compound & symmetry & system & method & result \\
\hline
ordered GeTe$_{0.5}$Se$_{0.5}$ & #26 & temp. 300 K & r²SCAN+rVV10 & median v$_{g}$ of heat-carrying phonons along the κ$_{max}$ direction 1.5 km/s; median heat-carrier lifetime in the most thermally conductive direction 3.6 ps \\
film of tetragonal Cu$_{2}$ZnSnS$_{4}$(100) on trigonal BaSb$_{2}$O$_{6}$(10$\bar{1}$2) & - & - & r²SCAN+rVV10 with HSE06 band edges & valence band offset ΔE$_{v}$ (positive if lower in BaSb$_{2}$O$_{6}$) 3.22 eV; conduction band offset ΔE$_{c}$ (positive if lower in BaSb$_{2}$O$_{6}$) -0.31 eV \\
AcYRb$_{2}$Se$_{4}$ & #10 & - & r²SCAN+rVV10 & 4p-projected electron count per Se site in the occupied bands 4.9; centre of gravity of the occupied Se 4p states with respect to the top of the valence band -1.20 eV \\
Zn$_{2}$Ca$_{2}$Si$_{3}$ & #63 & - & DFT-r2SCAN & orbital-resolved DOS at E$_{F}$ for Ca 3d (eV⁻¹ per Ca atom) 0.25; orbital-resolved DOS at E$_{F}$ for Zn 3d (eV⁻¹ per Zn atom) 0.007; orbital-resolved DOS at E$_{F}$ for Si 3p (eV⁻¹ per Si atom) 0.15 \\
Ga$_{2}$ZnSe$_{2}$S$_{2}$ & #5 & negative charge carriers (e⁻) & HSE06 + SOC & largest ratio of power factor to scattering time at 300 K with a thermopower of at least 100 μV/K in magnitude 1.8 ×10¹⁰ W/(m K² s); largest ratio of power factor to scattering time at 600 K with a thermopower of at least 100 μV/K in magnitude 5.0 ×10¹⁰ W/(m K² s); largest ratio of power factor to scattering time at 900 K with a thermopower of at least 100 μV/K in magnitude 13 ×10¹⁰ W/(m K² s) \\
ZrCrAgS$_{4}$ & #74 & - & DFT-r2SCAN & distance to the convex hull 6 meV per atom; atomisation energy per atom 4.60 eV atom⁻¹; crystal density 4.38 g/cm^3 \\
SnCdS$_{2}$ & #12 & -2.4% isotropic strain within the (001) plane & DFT-PBEsol & lowest q = 0 optical phonon frequency ν$_{opt}$ (minus sign if imaginary) 59.44 cm⁻¹ \\
Tl3Bi2UTe6 & C2/m & - & r²SCAN+rVV10 & volume per atom 35.3 Å³/atom \\